Ta6FeGa2 (P-62m)
functional: DFT (r2SCAN)
energy above hull: 30 meV/atom
cohesive energy: 6.65 eV/atom
states at Fermi level: 0.45 per eV per atom
unenhanced Sommerfeld coefficient: 9.54 mJ/(mol K²)
density: 14.37 g/cm³
formation energy with spin-orbit coupling: -0.208 eV/atom

cubic HfFeIrIn (F$\bar{4}$3m), under biaxial strain of +1.2% in the (110) plane
functional: PBEsol+DMFT
electronic heat capacity coefficient γ: 3.104 mJ/(mol K²)

tetragonal V$_{2}$NiCu (P4/mmm)
functional: DFT (r2SCAN)
energy above hull: 95 meV/atom
cohesive energy: 4.51 eV/atom
states at Fermi level: 0.83 per eV per atom
unenhanced Sommerfeld coefficient: 7.84 mJ/(mol K²)
density: 7.69 g/cm³

Sr2TaP2 (Pmmn)
functional: PET-MAD, harmonic, at constant volume, on a structure that the potential relaxed and DFT didn't
harmonic heat capacity at 298 K by a learned potential: 117.0 J/(mol K)

tetragonal YHgIn$_{2}$ (P4/mmm)
functional: DFT (r2SCAN)
energy above hull: 0.0 meV/atom
cohesive energy: 2.84 eV/atom
states at Fermi level: 0.32 per eV per atom
unenhanced Sommerfeld coefficient: 3.04 mJ/(mol K²)
density: 8.98 g/cm³
formation energy with spin-orbit coupling: -0.522 eV/atom

tetragonal Fe$_{2}$RuZnC (P4/mmm)
functional: DFT (r2SCAN)
energy above hull: 135 meV/atom
cohesive energy: 4.85 eV/atom
states at Fermi level: 0.54 per eV per atom
unenhanced Sommerfeld coefficient: 6.30 mJ/(mol K²)
density: 8.24 g/cm³

TiV3N (P4/mmm)
functional: PBEsol+DMFT
electronic heat capacity coefficient γ: 16.285 mJ/(mol K²)

hexagonal Y$_{3}$Rh$_{2}$PdSn$_{3}$ (P$\bar{6}$2m)
functional: DFT (r2SCAN)
energy above hull: 22 meV/atom
cohesive energy: 5.08 eV/atom
states at Fermi level: 0.39 per eV per atom
unenhanced Sommerfeld coefficient: 8.19 mJ/(mol K²)
density: 8.15 g/cm³
formation energy with spin-orbit coupling: -0.950 eV/atom

WTa amorphous alloy (atomic ratio W:Ta = 64:36)
functional: DFT (r2SCAN)
remark: a learned potential made the glass; some cells are partly ordered
vibrational entropy at 300 K: 4.62 k_B per atom
zero-point energy: 24.9 meV/atom

orthorhombic HfZrCuGe$_{4}$ (Cmcm)
functional: DFT (r2SCAN)
energy above hull: 2 meV/atom
cohesive energy: 5.00 eV/atom
states at Fermi level: 0.26 per eV per atom
unenhanced Sommerfeld coefficient: 4.34 mJ/(mol K²)
density: 8.69 g/cm³
formation energy with spin-orbit coupling: -0.504 eV/atom

monoclinic In$_{2}$SnSbTe$_{4}$ (P2/m)
functional: r2SCAN+rVV10
energy above hull: 69 meV/atom
cohesive energy: 2.96 eV/atom
states at Fermi level: 0.37 per eV per atom
unenhanced Sommerfeld coefficient: 6.88 mJ/(mol K²)
density: 6.61 g/cm³
formation energy with spin-orbit coupling: -0.256 eV/atom

Sc5Pd4Zn (P4/mmm)
functional: DFT (r2SCAN)
energy above hull: 3 meV/atom
cohesive energy: 4.61 eV/atom
states at Fermi level: 0.70 per eV per atom
unenhanced Sommerfeld coefficient: 16.6 mJ/(mol K²)
density: 6.61 g/cm³

triclinic AuGaSb (P$\bar{1}$)
functional: DFT (r2SCAN)
energy above hull: 121 meV/atom
cohesive energy: 2.99 eV/atom
states at Fermi level: 0.30 per eV per atom
unenhanced Sommerfeld coefficient: 2.16 mJ/(mol K²)
density: 9.48 g/cm³
formation energy with spin-orbit coupling: -0.063 eV/atom

monoclinic Pt$_{2}$Co$_{3}$Ni$_{2}$Al$_{7}$ (P2/m), +4.5% shear, axes [010] and [100]
functional: PBEsol+DMFT
electronic heat capacity coefficient γ: 31.39 mJ/(mol K²)

hexagonal ThPdAl (P$\bar{6}$2m)
functional: DFT (r2SCAN)
energy above hull: 0.0 meV/atom
cohesive energy: 5.37 eV/atom
states at Fermi level: 0.45 per eV per atom
unenhanced Sommerfeld coefficient: 3.15 mJ/(mol K²)
density: 9.46 g/cm³
formation energy with spin-orbit coupling: -0.839 eV/atom

tetragonal Y$_{2}$Rh$_{3}$PtSi$_{4}$ (P$\bar{4}$m2)
functional: DFT (r2SCAN)
energy above hull: 72 meV/atom
cohesive energy: 6.02 eV/atom
states at Fermi level: 0.38 per eV per atom
unenhanced Sommerfeld coefficient: 8.8 mJ/(mol K²)
density: 7.98 g/cm³
formation energy with spin-orbit coupling: -1.121 eV/atom

Ti3Mn (Cmcm)
functional: DFT (r2SCAN)
energy above hull: 20 meV/atom
cohesive energy: 4.36 eV/atom
states at Fermi level: 0.78 per eV per atom
unenhanced Sommerfeld coefficient: 7.40 mJ/(mol K²)
density: 5.00 g/cm³

tetragonal ZrPd$_{7}$Ga$_{2}$ (I4/mmm)
functional: DFT (r2SCAN)
energy above hull: 52 meV/atom
cohesive energy: 4.68 eV/atom
states at Fermi level: 0.35 per eV per atom
unenhanced Sommerfeld coefficient: 8.2 mJ/(mol K²)
density: 10.02 g/cm³

Sc2Cu3Si (P63/mmc)
functional: DFT (r2SCAN)
energy above hull: 8 meV/atom
cohesive energy: 4.53 eV/atom
states at Fermi level: 0.51 per eV per atom
unenhanced Sommerfeld coefficient: 7.26 mJ/(mol K²)
density: 5.81 g/cm³

cubic Rb$_{4}$KPd$_{3}$F$_{12}$ (Im$\bar{3}$m)
functional: DFT (r2SCAN)
energy above hull: 35 meV/atom
cohesive energy: 3.61 eV/atom
states at Fermi level: 0.34 per eV per atom
unenhanced Sommerfeld coefficient: 15.8 mJ/(mol K²)
density: 4.60 g/cm³

trigonal Ti$_{5}$TaAl$_{2}$C$_{4}$ (P$\bar{3}$m1)
functional: PBEsol+DMFT
electronic heat capacity coefficient γ: 11.36 mJ/(mol K²)

tetragonal Mg$_{2}$PdAg (P4/mmm)
functional: DFT (r2SCAN)
energy above hull: 12 meV/atom
cohesive energy: 3.05 eV/atom
states at Fermi level: 0.34 per eV per atom
unenhanced Sommerfeld coefficient: 3.24 mJ/(mol K²)
density: 6.49 g/cm³

tetragonal YInP$_{2}$O$_{8}$ (I$\bar{4}$m2)
functional: DFT (r2SCAN)
mean linear thermal expansion coefficient at 300 K: 5.333 10⁻⁶/K
thermal expansion coefficient across the c axis at 300 K: 5.611 10⁻⁶/K
thermal expansion coefficient along the c axis at 300 K: 4.776 10⁻⁶/K
mean Grüneisen parameter at 300 K: 0.975
heat capacity at constant pressure at 300 K: 199.6 J/(mol K)
entropy at 298.15 K: 190.3 J/(mol K)

monoclinic Li$_{2}$SeO$_{4}$·H$_{2}$O (P2$_{1}$)
functional: DFT (r2SCAN)
vibrational entropy (50 K): 15 J/(mol K)
vibrational entropy (100 K): 47 J/(mol K)
vibrational entropy (200 K): 111 J/(mol K)
vibrational entropy (298 K): 167 J/(mol K)
vibrational entropy (600 K): 296 J/(mol K)
vibrational entropy (1000 K): 405 J/(mol K)
observed: standard entropy = 181.8 J/(mol K) for Li2SeO4(H2O) (single crystal, 298.15 K, derived from formation enthalpy and Gibbs energy, uncertainty 19.4, solubility and calorimetry)

tetragonal Hf$_{2}$ZrNi (P4/mmm)
functional: DFT (r2SCAN)
energy above hull: 74 meV/atom
cohesive energy: 5.95 eV/atom
states at Fermi level: 0.88 per eV per atom
unenhanced Sommerfeld coefficient: 8.24 mJ/(mol K²)
density: 11.05 g/cm³
formation energy with spin-orbit coupling: -0.192 eV/atom

orthorhombic Cd$_{3}$MnO$_{4}$ (Pmn2$_{1}$)
functional: r2SCAN+U, harmonic, at constant volume
harmonic heat capacity at 298 K by r2SCAN+U: 169.6 J/(mol K)

monoclinic In$_{3}$PAsSb (Cm)
functional: DFT (PBEsol)
lowest optical phonon at the zone centre (negative if imaginary): 43.47 cm⁻¹
mean linear thermal expansion coefficient at 300 K: 4.435 10⁻⁶/K
mean Grüneisen parameter at 300 K: 0.532
heat capacity at constant pressure at 300 K: 141.78 J/(mol K)
entropy at 298.15 K: 234.72 J/(mol K)

orthorhombic MnIr$_{3}$ (Pmmm)
functional: DFT (r2SCAN)
energy above hull: 47 meV/atom
cohesive energy: 6.36 eV/atom
states at Fermi level: 0.73 per eV per atom
unenhanced Sommerfeld coefficient: 6.88 mJ/(mol K²)
density: 18.79 g/cm³
formation energy with spin-orbit coupling: -0.210 eV/atom

VWS3Se (P3m1)
functional: PBEsol+DMFT
electronic heat capacity coefficient γ: 12.540 mJ/(mol K²)

tetragonal Hf$_{4}$Fe$_{3}$Pt (P4/mmm)
functional: PBEsol+DMFT
electronic heat capacity coefficient γ: 13.656 mJ/(mol K²)

hexagonal Zr$_{6}$CoGa$_{2}$ (P$\bar{6}$2m)
functional: DFT (r2SCAN)
energy above hull: 11 meV/atom
cohesive energy: 5.36 eV/atom
states at Fermi level: 0.95 per eV per atom
unenhanced Sommerfeld coefficient: 20.16 mJ/(mol K²)
density: 6.94 g/cm³

monoclinic Pd$_{4}$Pt$_{3}$Ga (C2/m)
functional: DFT (r2SCAN)
energy above hull: 58 meV/atom
cohesive energy: 4.75 eV/atom
states at Fermi level: 1.14 per eV per atom
unenhanced Sommerfeld coefficient: 21.44 mJ/(mol K²)
density: 15.01 g/cm³
formation energy with spin-orbit coupling: -0.204 eV/atom